Computed values

compound	symmetry	system	functional	result
CdH2F4	No. 70	-	PET-MAD-S 1.6 (machine-learned potential)	Hill shear modulus 19.20 GPa; Hill-averaged Young's modulus 52.86 GPa; νH 0.376; polycrystalline P-wave velocity 4.685 km s⁻¹; shear sound speed (polycrystalline) 2.087 km s⁻¹; θD from the mean sound velocity 322.8 K
ordered GaI0.5Br0.5	No. 12	-	PET-OMat-S+D3(BJ) (machine-learned potential)	Hill shear modulus 7.09 GPa; Hill-averaged Young's modulus 18.15 GPa; νH 0.280
RbHgF2Br	No. 11	-	PET-MAD-S 1.6 (machine-learned potential)	Hill shear modulus 6.52 GPa; Hill-averaged Young's modulus 16.75 GPa; νH 0.285; polycrystalline P-wave velocity 2.032 km s⁻¹; shear sound speed (polycrystalline) 1.115 km s⁻¹; θD from the mean sound velocity 125.6 K
TaW3Ni2	No. 65	-	MACE-MPA-0 (machine-learned potential)	Hill shear modulus 85.99 GPa; Hill-averaged Young's modulus 232.5 GPa; νH 0.352; polycrystalline P-wave velocity 4.829 km s⁻¹; shear sound speed (polycrystalline) 2.308 km s⁻¹; θD from the mean sound velocity 316.4 K
Ge3SeTe2	P3m1	-	PET-OMat-S (machine-learned potential)	Hill shear modulus 17.16 GPa; Hill-averaged Young's modulus 43.20 GPa; single-crystal elastic constant C11 73.20 GPa; single-crystal elastic constant C12 22.15 GPa; single-crystal elastic constant C13 20.93 GPa; single-crystal elastic constant C33 27.37 GPa
ScNi2P2	P-3m1	-	DFT-r2SCAN	Hill shear modulus 59.08 GPa; Hill-averaged Young's modulus 155.5 GPa; single-crystal elastic constant C11 216.3 GPa; single-crystal elastic constant C12 89.89 GPa; single-crystal elastic constant C13 112.1 GPa; single-crystal elastic constant C33 206.1 GPa
CoRuNi4Zn2C2	No. 139	-	PET-OMat-S (machine-learned potential)	Hill shear modulus 89.21 GPa; Hill-averaged Young's modulus 233.5 GPa; single-crystal elastic constant C11 289.6 GPa; single-crystal elastic constant C12 188.6 GPa; single-crystal elastic constant C13 107.4 GPa; single-crystal elastic constant C33 453.4 GPa
Ba2CaSnTe4	No. 10	-	DFT-PBEsol	Hill shear modulus 19.94 GPa; Hill-averaged Young's modulus 50.71 GPa; νH 0.272; polycrystalline P-wave velocity 3.439 km s⁻¹; shear sound speed (polycrystalline) 1.925 km s⁻¹
CdAl2O4	P-42m	-	PET-OMAD-S (machine-learned potential)	Hill shear modulus 36.83 GPa; Hill-averaged Young's modulus 99.43 GPa; single-crystal elastic constant C11 125.6 GPa; single-crystal elastic constant C12 100.1 GPa; single-crystal elastic constant C13 81.65 GPa; single-crystal elastic constant C33 238.8 GPa
ScIn3GaN5	Imm2	-	MACE-MPA-0 (machine-learned potential)	Hill shear modulus 45.91 GPa; Hill-averaged Young's modulus 121.5 GPa; νH 0.323; polycrystalline P-wave velocity 5.454 km s⁻¹; shear sound speed (polycrystalline) 2.789 km s⁻¹; θD from the mean sound velocity 378.1 K
K2Mg2SbP	No. 11	2 + 2 superlattice	PET-OMAD-S (machine-learned potential)	Hill shear modulus 16.79 GPa; Hill-averaged Young's modulus 41.08 GPa; νH 0.223; polycrystalline P-wave velocity 4.118 km s⁻¹; shear sound speed (polycrystalline) 2.458 km s⁻¹; θD from the mean sound velocity 267.3 K
Sc4Tl3InSe8	No. 166	-	MACE-MPA-0 (machine-learned potential)	Hill shear modulus 24.39 GPa; Hill-averaged Young's modulus 60.32 GPa; single-crystal elastic constant C11 72.87 GPa; single-crystal elastic constant C12 16.43 GPa; single-crystal elastic constant C13 23.31 GPa; single-crystal elastic constant C33 71.98 GPa